{"compound": "orthorhombic Re2TcNi2", "space_group": "Cmcm, no. 63", "method": "r²SCAN+rVV10", "crystal density [g/cm^3]": 15.26, "crystal binding energy relative to isolated atoms [eV/atom]": 6.54, "density of states at the Fermi level [per eV per atom]": 0.732}
{"compound": "Sr2MgWO6", "space_group": "P21/c", "method": "r2SCAN meta-GGA", "crystal density [g/cm^3]": 6.43, "crystal binding energy relative to isolated atoms [eV/atom]": 6.05}
{"compound": "cubic VFe2Be", "space_group": "Fm-3m, no. 225", "method": "r2SCAN meta-GGA", "crystal density [g/cm^3]": 6.98, "crystal binding energy relative to isolated atoms [eV/atom]": 4.49, "density of states at the Fermi level [per eV per atom]": 0.71}
{"compound": "kappa-phase Hf9Re4Co", "method": "r2SCAN meta-GGA", "crystal density [g/cm^3]": 15.01, "E_compound − E_competing phases [meV atom⁻¹]": -54, "crystal binding energy relative to isolated atoms [eV/atom]": 6.93, "density of states at the Fermi level [per eV per atom]": 0.64}
{"compound": "monoclinic Li3Cu2O4", "space_group": "C2/m, no. 12", "method": "r2SCAN meta-GGA", "crystal density [g/cm^3]": 4.04, "E_compound − E_competing phases [meV atom⁻¹]": 6, "crystal binding energy relative to isolated atoms [eV/atom]": 4.08, "density of states at the Fermi level [per eV per atom]": 0.26}
{"compound": "A15 Ti3Pd", "method": "r2SCAN meta-GGA", "crystal density [g/cm^3]": 6.43, "E_compound − E_competing phases [meV atom⁻¹]": -3, "crystal binding energy relative to isolated atoms [eV/atom]": 4.88, "density of states at the Fermi level [per eV per atom]": 0.86}
{"compound": "orthorhombic Ni11In2Te4", "space_group": "Amm2, no. 38", "method": "r²SCAN+rVV10", "crystal density [g/cm^3]": 8.60, "E_compound − E_competing phases [meV atom⁻¹]": 9, "crystal binding energy relative to isolated atoms [eV/atom]": 4.22, "density of states at the Fermi level [per eV per atom]": 0.53}
{"compound": "orthorhombic Cr3AlB4", "space_group": "Pmmm, no. 47", "method": "r2SCAN meta-GGA", "crystal density [g/cm^3]": 5.38, "E_compound − E_competing phases [meV atom⁻¹]": -5, "crystal binding energy relative to isolated atoms [eV/atom]": 5.23, "density of states at the Fermi level [per eV per atom]": 0.20}
{"compound": "orthorhombic Au2In", "space_group": "Pnma, no. 62", "system": "treated as non-magnetic", "method": "r2SCAN meta-GGA", "crystal density [g/cm^3]": 14.46, "crystal binding energy relative to isolated atoms [eV/atom]": 3.26, "density of states at the Fermi level [per eV per atom]": 0.27}
{"compound": "monoclinic potassium dicyanamide", "space_group": "Cm, no. 8", "method": "r2SCAN meta-GGA", "crystal density [g/cm^3]": 2.17, "crystal binding energy relative to isolated atoms [eV/atom]": 5.32}
{"compound": "orthorhombic KTaS3", "space_group": "Cmc2_1, no. 36", "method": "r2SCAN meta-GGA", "crystal density [g/cm^3]": 3.75, "E_compound − E_competing phases [meV atom⁻¹]": -22, "crystal binding energy relative to isolated atoms [eV/atom]": 4.85}
{"compound": "tetragonal CsFe2Zn2As3", "space_group": "P4mm, no. 99", "method": "DFT (PBE)", "crystal density [g/cm^3]": 5.68, "E_compound − E_competing phases [meV atom⁻¹]": 70, "crystal binding energy relative to isolated atoms [eV/atom]": 2.92, "density of states at the Fermi level [per eV per atom]": 0.20}
{"compound": "Cu2P2Cl", "space_group": "P21/c", "method": "r²SCAN+rVV10", "crystal density [g/cm^3]": 4.45, "E_compound − E_competing phases [meV atom⁻¹]": 1, "crystal binding energy relative to isolated atoms [eV/atom]": 3.69}
{"compound": "hexagonal Eu2Pt2SiP", "space_group": "P-6m2, no. 187", "method": "DFT (PBE)", "crystal density [g/cm^3]": 9.72, "E_compound − E_competing phases [meV atom⁻¹]": 36, "crystal binding energy relative to isolated atoms [eV/atom]": 4.93, "density of states at the Fermi level [per eV per atom]": 0.99}
{"compound": "Ca2RhH6", "space_group": "P4mm", "method": "r2SCAN meta-GGA", "crystal density [g/cm^3]": 3.33, "E_compound − E_competing phases [meV atom⁻¹]": 63, "crystal binding energy relative to isolated atoms [eV/atom]": 3.21}
{"compound": "tetragonal iron(II) sulfide", "space_group": "P4_2/mnm, no. 136", "method": "r2SCAN meta-GGA", "crystal density [g/cm^3]": 3.87, "crystal binding energy relative to isolated atoms [eV/atom]": 4.31, "density of states at the Fermi level [per eV per atom]": 0.734, "experimental value": "FeS (NiAs type, P63/mmc): cohesive energy 4.14 eV per atom; FeS (hexagonal): density 4740 kg/m³, or 4.74 g/cm³ (298 K)"}
{"compound": "NaAuSe", "space_group": "Cmcm", "method": "r²SCAN+rVV10", "crystal density [g/cm^3]": 6.92, "E_compound − E_competing phases [meV atom⁻¹]": 27, "crystal binding energy relative to isolated atoms [eV/atom]": 3.22}
{"compound": "CrB-type nickel monoboride", "system": "treated as non-magnetic", "method": "r2SCAN meta-GGA", "crystal density [g/cm^3]": 7.31, "crystal binding energy relative to isolated atoms [eV/atom]": 5.67, "density of states at the Fermi level [per eV per atom]": 0.259, "experimental value": "NiB (CrB type, Cmcm): density 7.13 g/cm³"}
{"compound": "monoclinic CsCrF4", "space_group": "C2/c, no. 15", "method": "r²SCAN+U+rVV10", "crystal density [g/cm^3]": 3.78, "E_compound − E_competing phases [meV atom⁻¹]": 45}
{"compound": "hexagonal Eu3Pt3SiP2", "space_group": "P-6m2, no. 187", "method": "r2SCAN meta-GGA", "crystal density [g/cm^3]": 9.88, "E_compound − E_competing phases [meV atom⁻¹]": 33, "crystal binding energy relative to isolated atoms [eV/atom]": 5.14, "density of states at the Fermi level [per eV per atom]": 0.80}
{"compound": "ZrCoBi", "space_group": "F-43m", "method": "r²SCAN+rVV10", "crystal density [g/cm^3]": 10.20, "E_compound − E_competing phases [meV atom⁻¹]": -93, "crystal binding energy relative to isolated atoms [eV/atom]": 4.94}
{"compound": "orthorhombic manganese(III) chloride", "space_group": "Fddd, no. 70", "method": "r²SCAN+U", "crystal density [g/cm^3]": 2.74, "E_compound − E_competing phases [meV atom⁻¹]": -19}
{"compound": "monoclinic SbSeCl", "space_group": "C2/m, no. 12", "method": "r²SCAN+D4", "crystal density [g/cm^3]": 4.66}
{"compound": "LiMgF3", "space_group": "Pna21", "method": "r2SCAN meta-GGA", "crystal density [g/cm^3]": 3.01, "crystal binding energy relative to isolated atoms [eV/atom]": 4.72}
{"compound": "tetragonal vanadium pentoxide", "space_group": "P4/n, no. 85", "method": "r2SCAN meta-GGA", "crystal density [g/cm^3]": 3.41, "E_compound − E_competing phases [meV atom⁻¹]": -67, "crystal binding energy relative to isolated atoms [eV/atom]": 5.84, "experimental value": "V2O5 (Pmmn): density 3.4 g/cm³ (given as relative density), cohesive energy 5.6292 eV per atom (0 K)"}
{"compound": "inverse spinel FeGa2O4", "space_group": "Imma, no. 74", "method": "r²SCAN+rVV10", "crystal density [g/cm^3]": 5.96, "E_compound − E_competing phases [meV atom⁻¹]": 56, "crystal binding energy relative to isolated atoms [eV/atom]": 5.09, "density of states at the Fermi level [per eV per atom]": 0.10}
{"compound": "Al2Si2O7", "space_group": "C2/m", "method": "r2SCAN meta-GGA", "crystal density [g/cm^3]": 3.43, "E_compound − E_competing phases [meV atom⁻¹]": 80, "crystal binding energy relative to isolated atoms [eV/atom]": 6.39, "experimental value": "Al2Si2O7 (metakaolinite): density 2.6 g/cm³ (298 K)"}
{"compound": "orthorhombic Co5O8", "space_group": "Imm2, no. 44", "method": "r²SCAN+U", "crystal density [g/cm^3]": 5.44, "E_compound − E_competing phases [meV atom⁻¹]": 101}
{"compound": "BePO3F", "space_group": "P1", "method": "r2SCAN meta-GGA", "crystal density [g/cm^3]": 1.77, "E_compound − E_competing phases [meV atom⁻¹]": 42, "crystal binding energy relative to isolated atoms [eV/atom]": 5.48}
{"compound": "triclinic Li2Mn(OH)6", "space_group": "P1, no. 1", "method": "r²SCAN+rVV10", "crystal density [g/cm^3]": 2.73, "E_compound − E_competing phases [meV atom⁻¹]": 44, "crystal binding energy relative to isolated atoms [eV/atom]": 4.04}
{"compound": "monoclinic Cs2KYBr6", "space_group": "P2_1/c, no. 14", "method": "r²SCAN+rVV10", "crystal density [g/cm^3]": 3.74, "E_compound − E_competing phases [meV atom⁻¹]": 10, "crystal binding energy relative to isolated atoms [eV/atom]": 3.70}
{"compound": "hexagonal CaBe5", "space_group": "P6/mmm, no. 191", "method": "r2SCAN meta-GGA", "crystal density [g/cm^3]": 1.99, "E_compound − E_competing phases [meV atom⁻¹]": 200, "crystal binding energy relative to isolated atoms [eV/atom]": 3.41, "density of states at the Fermi level [per eV per atom]": 0.33}